First-principles data

At the r2SCAN and r2SCAN+rVV10 level, triclinic AlPSe3S (P1, no. 1) shows an index of refraction (polarization at polar angle 70° from z, azimuth 67° from x) of 2.367, an index of refraction (polarization at polar angle 77° from z, azimuth 162° from x) of 2.409 and an index of refraction (polarization at polar angle 24° from z, azimuth −76° from x) of 2.445.
At the r2SCAN meta-GGA level, monoclinic CaLaMgNbO6 (Cm, no. 8) shows a refractive index for polarisation parallel to the b-axis of 2.074, an index of refraction (polarization at polar angle 70° from z, azimuth 0° from x) of 2.081 and an index of refraction (polarization at polar angle 20° from z, azimuth 180° from x) of 2.113.
At the r2SCAN meta-GGA level, rhombohedral GaTe (R3m, no. 160) shows a refractive index for light polarized perpendicular to the c axis of 3.052 and a refractive index for polarisation parallel to the c-axis of 2.653.
According to r2SCAN meta-GGA, rhombohedral BiMg2InO6 (R3, no. 146) has a refractive index for light polarized perpendicular to the c axis of 2.135 and a refractive index for polarisation parallel to the c-axis of 2.118.